Calculated properties

- rhombohedral Ag1 Bi1 Br6 Na2 [R3]: r²SCAN shifted to the HSE06 gap + spin-orbit coupling refractive index for 589 nm light polarised normal to the c axis 2.32, RI at 589 nm (along c) 2.36
- tetragonal O8 Pa1 V2 Y1 [I-4m2]: r²SCAN shifted to the HSE06 gap refractive index for 589 nm light polarised normal to the c axis 2.88, RI at 589 nm (along c) 2.85
- orthorhombic Cu2 S4 Sr1 Ti1 [I222]: r²SCAN shifted to the HSE06 gap refractive index along the a axis at 589 nm 3.11, refractive index for 589 nm light polarised parallel to the b-axis 3.19, RI at 589 nm (along c) 2.89
- AlGeI [Cmcm]: r²SCAN+rVV10 shifted to the HSE06 gap refractive index along the a axis at 589 nm 3.32, refractive index for 589 nm light polarised parallel to the b-axis 2.92, RI at 589 nm (along c) 3.06
- monoclinic Ba1 Cr1 F1 Se2 [P21/m]: r²SCAN shifted to the HSE06 gap refractive index at 589 nm normal to the bc plane 2.38, RI at 589 nm (along c) 3.01, refractive index for 589 nm light polarised parallel to the b-axis 3.42
- rhombohedral Co2 Fe1 O6 Pa1 [R3]: r²SCAN+U shifted to the HSE06 gap refractive index for 589 nm light polarised normal to the c axis 2.33, RI at 589 nm (along c) 2.30
- monoclinic Co1 O6 Pr2 Pt1 [P21/c]: r²SCAN+U shifted to the HSE06 gap refractive index at 589 nm for light polarized almost perpendicular to the bc plane 2.40, refractive index at 589 nm at 3° to the c axis 2.42, refractive index for 589 nm light polarised parallel to the b-axis 2.45
- rhombohedral At2 In1 Tl1 [R-3m]: r²SCAN+rVV10 shifted to the HSE06 gap refractive index for 589 nm light polarised normal to the c axis 3.38, RI at 589 nm (along c) 3.37
- SnCO3 [Pnma]: r²SCAN shifted to the HSE06 gap refractive index along the a axis at 589 nm 1.92, refractive index for 589 nm light polarised parallel to the b-axis 2.06, RI at 589 nm (along c) 2.10
- monoclinic Ce1 K2 Mn1 O4 [P2/m]: r²SCAN+U shifted to the HSE06 gap refractive index at 589 nm at 32° to the c axis 1.84, refractive index for 589 nm light polarised parallel to the b-axis 1.98, RI at 589 nm (vibration direction 15° from a) 2.07
- triclinic C2 K1 O6 V1 [P-1]: r²SCAN+U shifted to the HSE06 gap refractive index at 589 nm at 33° to the c axis 1.56, refractive index at 589 nm in a direction 26° from the b axis 1.77, RI at 589 nm (vibration direction 6° from a) 1.83
- rhombohedral Ag1 Cl6 Na1 Sr2 [R3]: r²SCAN+rVV10 shifted to the HSE06 gap refractive index for 589 nm light polarised normal to the c axis 1.70, RI at 589 nm (along c) 1.69
- monoclinic H1 I1 O4 Zn1 [Cc]: r²SCAN+rVV10 shifted to the HSE06 gap refractive index at 589 nm at 12° to the c axis 1.85, refractive index for 589 nm light polarised parallel to the b-axis 1.90, RI at 589 nm (vibration direction 19° from a) 1.96
- rhombohedral Bi1 Se3 Y1 [R3m]: r²SCAN+rVV10 shifted to the HSE06 gap refractive index for 589 nm light polarised normal to the c axis 4.08, RI at 589 nm (along c) 3.59
- monoclinic Li1 Na1 Te4 Y2 [P2/m]: r²SCAN shifted to the HSE06 gap + spin-orbit coupling refractive index at 589 nm normal to the ab plane 2.85, refractive index for 589 nm light polarised parallel to the b-axis 3.15, refractive index along the a axis at 589 nm 3.15
- trigonal ordered Zr0.5Ti0.5S2 [P-3m1]: r²SCAN+rVV10 shifted to the HSE06 gap refractive index for 589 nm light polarised normal to the c axis 3.84, RI at 589 nm (along c) 3.53
- monoclinic titanium diphosphate [P21]: r²SCAN shifted to the HSE06 gap refractive index at 589 nm at 31° to the c axis 1.76, refractive index for 589 nm light polarised parallel to the b-axis 1.81, RI at 589 nm (vibration direction 16° from a) 1.82
- HfTeSe [C2/m]: r²SCAN+rVV10 shifted to the HSE06 gap refractive index for 589 nm light polarised parallel to the b-axis 4.19, refractive index at 589 nm normal to the bc plane 3.19, RI at 589 nm (along c) 4.91
- monoclinic Mg1 Na2 Pu1 S4 [P2/m]: r²SCAN shifted to the HSE06 gap refractive index at 589 nm at 40° to the c axis 2.35, refractive index for 589 nm light polarised parallel to the b-axis 2.61, RI at 589 nm (vibration direction 21° from a) 2.70
- monoclinic In1 K1 O6 Ti2 [C2/c]: r²SCAN shifted to the HSE06 gap refractive index at 589 nm at 31° to the c axis 1.90, RI at 589 nm (vibration direction 47° from a) 1.93, refractive index for 589 nm light polarised parallel to the b-axis 1.97
- trigonal Cd1 Cl6 Cs1 Tl1 [P312]: r²SCAN+rVV10 shifted to the HSE06 gap refractive index for 589 nm light polarised normal to the c axis 1.78, RI at 589 nm (along c) 1.77
- BaCa2CuF8 [P-1]: r²SCAN shifted to the HSE06 gap refractive index at 589 nm in a direction 44° from the b axis 1.45, refractive index at 589 nm at 40° to the c axis 1.48, RI at 589 nm (vibration direction 48° from a) 1.48
- rhombohedral B2 Mn1 O6 Si1 [R-3]: r²SCAN+U shifted to the HSE06 gap refractive index for 589 nm light polarised normal to the c axis 1.78, RI at 589 nm (along c) 1.72
- Ba2Ta2TeO10 [Pbca]: r²SCAN shifted to the HSE06 gap refractive index along the a axis at 589 nm 1.96, refractive index for 589 nm light polarised parallel to the b-axis 1.96, RI at 589 nm (along c) 1.91